First-principles data

r2SCAN gives Gd3InO (P-4m2) a DOS near E$_{F}$ (about ±0.4 eV) of 0.564 states/eV per atom, a Voigt–Reuss–Hill shear modulus of 45.09 GPa, a Hill Young's modulus E$_{H}$ of 114.2 GPa, an elastic stiffness constant C$_{11}$ of 142.3 GPa, an elastic stiffness constant C$_{12}$ of 46.92 GPa and an elastic stiffness constant C$_{13}$ of 53.60 GPa.